{"formula": "rhombohedral AlGa3P3As", "sg": "R3m, no. 160", "xc": "PBEsol", "unit cell volume (hexagonal axes, 24 atoms) [Å³]": 499.4, "volume per atom [Å³]": 20.81}
{"formula": "PtCo3Ni", "sg": "R3m", "xc": "PBEsol", "unit cell volume (hexagonal axes, Z = 3) [Å³]": 174.9}
{"formula": "monoclinic SnBeAsP", "sg": "Cc, no. 9", "xc": "r²SCAN+rVV10", "unit cell volume [Å³]": 333.1, "number of formula units Z": 4}
{"formula": "triclinic SnGe4O10", "sg": "P-1, no. 2", "xc": "HSE06", "unit cell volume [Å³]": 293.7, "number of formula units Z": 2}
{"formula": "cubic NbTiBa2O6", "sg": "Fm-3m, no. 225", "xc": "r2SCAN", "unit cell volume (Z = 4) [Å³]": 530.9}
{"formula": "rhombohedral Sn22AuBa3", "sg": "R3m, no. 160", "xc": "r2SCAN", "unit cell volume (hexagonal axes, 78 atoms) [Å³]": 2752, "volume per atom [Å³]": 35.28}
{"formula": "rhombohedral Cu5Sc3Y2Ge5", "sg": "R3m, no. 160", "xc": "r2SCAN", "unit cell volume (hexagonal axes, Z = 3) [Å³]": 787.5}
{"formula": "orthorhombic AlZnLa", "sg": "Pnma, no. 62", "xc": "r2SCAN", "unit cell volume [Å³]": 275.8, "number of formula units Z": 4}
{"formula": "rhombohedral SnRbBr3", "sg": "R3c, no. 161", "xc": "r²SCAN+rVV10", "unit cell volume (hexagonal axes) [Å³]": 1103, "number of formula units Z": 6}
{"formula": "monoclinic AlIn2BP4", "sg": "Cm, no. 8", "xc": "PET-OMat-S (machine-learned potential)", "unit cell volume [Å³]": 332.1, "number of formula units Z": 2}
{"formula": "monoclinic ZnAs2", "xc": "PBE+D3", "unit cell volume (Z = 8) [Å³]": 554.6}
{"formula": "BaPd2Sb2", "sg": "I4/mmm", "xc": "r²SCAN+rVV10", "unit cell volume (Z = 2) [Å³]": 245.8}
{"formula": "tetragonal SnSiAs2", "sg": "I-42d, no. 122", "xc": "LDA", "unit cell volume [Å³]": 363.9, "number of formula units Z": 4, "volume per atom [Å³]": 22.74}
{"formula": "orthorhombic PdScHo", "sg": "Pnma, no. 62", "xc": "r2SCAN", "unit cell volume [Å³]": 269.0, "number of atoms in the cell": 12}
{"formula": "Sc2NiRu2Si", "sg": "Cmcm", "xc": "PBEsol", "unit cell volume (24 atoms) [Å³]": 354.2}
{"formula": "Ni2SiP", "sg": "Pbca", "xc": "r2SCAN", "unit cell volume [Å³]": 393.0, "number of atoms in the cell": 32, "volume per atom [Å³]": 12.28}
{"formula": "tetragonal MnCrV4", "sg": "P4/mmm, no. 123", "xc": "r2SCAN", "unit cell volume [Å³]": 74.05, "number of formula units Z": 1}
{"formula": "tetragonal Pt3Y2Ca", "sg": "P4/mmm, no. 123", "xc": "PBEsol", "unit cell volume [Å³]": 123.6, "number of formula units Z": 1}
{"formula": "LaCu4", "sg": "I-4m2", "xc": "r2SCAN", "unit cell volume (Z = 18) [Å³]": 1491}
{"formula": "monoclinic Al2Li2Se3Te", "sg": "C2, no. 5", "xc": "PBE", "unit cell volume [Å³]": 406.6, "number of formula units Z": 2, "volume per atom [Å³]": 25.41}
{"formula": "TiRuPt2Si5", "sg": "P3m1", "xc": "PET-OMat-S (machine-learned potential)", "unit cell volume [Å³]": 146.0, "number of atoms in the cell": 9, "volume per atom [Å³]": 16.22}
{"formula": "orthorhombic MgSiPAs", "sg": "I212121, no. 24", "xc": "PET-MAD-S 1.6 (machine-learned potential)", "unit cell volume (16 atoms) [Å³]": 354.5, "volume per atom [Å³]": 22.16}
{"formula": "monoclinic Y5PS5", "sg": "C2/m, no. 12", "xc": "r2SCAN", "unit cell volume (22 atoms) [Å³]": 513.3}
{"formula": "monoclinic Ba2Sb2O5", "sg": "P21/c, no. 14", "xc": "MACE-MPA-0 (machine-learned potential)", "unit cell volume (Z = 2) [Å³]": 335.4}
{"formula": "tetragonal CuTiRbAs2", "sg": "I-4m2, no. 119", "xc": "r2SCAN", "unit cell volume [Å³]": 241.4, "number of atoms in the cell": 10, "volume per atom [Å³]": 24.14}
{"formula": "Ti5NbMn4", "sg": "P4/mmm", "xc": "r2SCAN", "unit cell volume (10 atoms) [Å³]": 144.2}
{"formula": "InGaO3", "sg": "Cm", "xc": "MACE-MPA-0 (machine-learned potential)", "unit cell volume [Å³]": 249.0, "number of formula units Z": 4}
{"formula": "monoclinic RuBiF7", "sg": "P21/c, no. 14", "xc": "r²SCAN+rVV10", "unit cell volume [Å³]": 460.1, "number of formula units Z": 4}
{"formula": "trigonal Be2Hg2S3Se", "sg": "P3m1, no. 156", "xc": "r2SCAN", "unit cell volume [Å³]": 164.8, "number of atoms in the cell": 8}
{"formula": "rhombohedral BiSb", "sg": "R3m, no. 160", "xc": "PET-OMat-S (machine-learned potential)", "unit cell volume (hexagonal axes, 6 atoms) [Å³]": 205.7}
{"formula": "tetragonal NbAlSr2O6", "sg": "P4/mmm, no. 123", "xc": "MACE-MPA-0 (machine-learned potential)", "unit cell volume (10 atoms) [Å³]": 125.2}
{"formula": "YBiO4", "sg": "C2/c", "xc": "r²SCAN+rVV10", "unit cell volume (24 atoms) [Å³]": 313.2}